First-principles data

rev-vdW-DF2 run on CSi (P-6m2, #187) finished: lowest optical-branch frequency at the BZ center (negative for an imaginary mode) = 65.43 1/cm, lattice thermal conductivity at 300 K, averaged over x, y and z = 75.25 W/mK, lattice contribution to the thermal conductivity normal to the c axis at 300 K = 110.5 W/mK, average lattice thermal conductivity of the isotopically pure crystal at 300 K = 76.92 W/mK; vs measured: CSi (4H, P63mc): thermal conductivity = 4.9 W/(cm K) (298 K, high purity); CSi (6H, P63mc): thermal conductivity = 4.9 W/(cm K), or 490 W/(m K) (in the basal plane, 298 K)
DFT-r2SCAN run on Rb2LuBiS4 (P2/m), at 4 GPa finished: lowest optical-branch frequency at the BZ center (negative for an imaginary mode) = 56.64 1/cm
DFT-PBEsol run on ordered Ga0.2Sc0.8N (Imm2, #44) finished: lowest optical-branch frequency at the BZ center (negative for an imaginary mode) = 104.8 1/cm, mean clamped-ion dielectric constant = 6.689, polarization-averaged long-wavelength refractive index = 2.586
HSE06+D3 run on gamma-InSe (R3m, #160) finished: lowest optical-branch frequency at the BZ center (negative for an imaginary mode) = 39.64 1/cm
PET-OMat-S (machine-learned potential) run on CN4Ti2W3 (P3m1, #156) finished: lowest optical-branch frequency at the BZ center (negative for an imaginary mode) = 74.96 1/cm
PET-MAD-S 1.6 (machine-learned potential) run on C6NbTi5 (P-3m1, #164), uniaxial strain ε = -1.5% along [0001] finished: lowest optical-branch frequency at the BZ center (negative for an imaginary mode) = 110.3 1/cm
rVV10 run on Ti4N4At3Br (Fmm2) finished: lowest optical-branch frequency at the BZ center (negative for an imaginary mode) = 41.41 1/cm
DFT-HSE06 run on SnSi3Ge6 (Cm), at 4 GPa finished: lowest optical-branch frequency at the BZ center (negative for an imaginary mode) = 69.02 1/cm
DFT-PBEsol run on In2Mg2O5 (R3m, #160), +3% [0001] uniaxial strain, lateral dimensions fixed finished: lowest optical-branch frequency at the BZ center (negative for an imaginary mode) = 61.91 1/cm, mean clamped-ion dielectric constant = 4.146, polarization-averaged long-wavelength refractive index = 2.036, birefringence (ne − no) = -0.050
DFT-r2SCAN run on BiP2RbZn4 (R-3m, #166) finished: lowest optical-branch frequency at the BZ center (negative for an imaginary mode) = 29.97 1/cm
DFT-PBEsol run on N2TiZn (I-42d, #122) finished: lowest optical-branch frequency at the BZ center (negative for an imaginary mode) = 151.6 1/cm, mean clamped-ion dielectric constant = 8.173, polarization-averaged long-wavelength refractive index = 2.859, birefringence (ne − no) = 0.096
SevenNet-0 (machine-learned potential) run on Br2Ca3ISb (P4/mmm, #123) finished: lowest optical-branch frequency at the BZ center (negative for an imaginary mode) = 14.06 1/cm
DFT-PBEsol run on AsGePZn (R3m, #160) (remark: metallic, and in good metals electrons carry most of the heat; the lattice part leaves out scattering by electrons, so may be too high) finished: lowest optical-branch frequency at the BZ center (negative for an imaginary mode) = 64.39 1/cm, lattice thermal conductivity at 300 K, averaged over x, y and z = 20.37 W/mK, lattice contribution to the thermal conductivity normal to the c axis at 300 K = 24.25 W/mK, phonon thermal conductivity along the c-axis at 300 K = 12.61 W/mK, average lattice thermal conductivity of the isotopically pure crystal at 300 K = 21.61 W/mK
DFT-r2SCAN run on F6MnTi (Fm-3m, #225) (remark: doubtful: two programs disagree under PBEsol) finished: lowest optical-branch frequency at the BZ center (negative for an imaginary mode) = -37.06 1/cm
DFT-r2SCAN run on Sr2SeH2 (I4/mmm) finished: lowest optical-branch frequency at the BZ center (negative for an imaginary mode) = 98.98 1/cm, mean clamped-ion dielectric constant = 4.556, polarization-averaged long-wavelength refractive index = 2.134, birefringence (ne − no) = 0.002
DFT-r2SCAN run on Ba2FN (R-3m, #166) finished: lowest optical-branch frequency at the BZ center (negative for an imaginary mode) = 53.96 1/cm